Formula	Space group	Functional	Result
Li4Zn4SbP3	P-43m	PET-MAD-S 1.6 (machine-learned potential)	unit cell volume (12 atoms) 202.0 Å³
trigonal La3Ga5SiO14	P3	DFT-r2SCAN	volume of the unit cell (23 atoms) 294.9 Å³
orthorhombic Sr2CaAu	Cmcm	DFT-r2SCAN	conventional cell volume 617.3 Å³; number of formula units Z 4
orthorhombic ordered Ge1.5Si1.5C	Pmm2	DFT (LDA)	unit cell volume (8 atoms) 124.0 Å³
rhombohedral UZrC2	R-3m	r2SCAN+rVV10	volume of the unit cell (hexagonal axes) 170.0 Å³; number of formula units Z 3
monoclinic Be3ZnSeTe3	Pm	MACE-MPA-0 (machine-learned potential)	volume of the unit cell (8 atoms) 185.1 Å³
CaAg3Zn2	Cmmm	DFT-HSE06	unit cell volume (Z = 2) 238.2 Å³; volume per atom 19.85 Å³
MnAlO2(BO3)	P21/c	r2SCAN+U	volume of the unit cell 270.1 Å³; number of formula units Z 4
orthorhombic Na2ZrO3	Cmmm	DFT-PBEsol	unit cell volume (12 atoms) 154.6 Å³; volume per atom 12.89 Å³
Ga3Al2Bi5	C2	DFT-HSE06	cell volume 641.7 Å³; number of atoms in the cell 20
Ag2ClBr	R-3m	DFT-PBE	cell volume V (hexagonal axes) 281.6 Å³; number of formula units Z 3
MnCoNi10	C2/m	MEAM (force field)	cell volume V (24 atoms) 265.6 Å³; volume per atom 11.07 Å³
cubic NiH	Fm-3m	DFT-PBEsol	unit cell volume (Z = 4) 49.39 Å³
hexagonal BaPdIn	P-6m2	DFT-PBEsol	unit cell volume 86.81 Å³; number of atoms in the cell 3
tetragonal K2PdH2	I4/mmm	MACE-MPA-0 (machine-learned potential)	unit cell volume (10 atoms) 214.2 Å³
trigonal Gd2CN2O2	P-3m1	DFT-PBEsol	cell volume (Z = 1) 99.70 Å³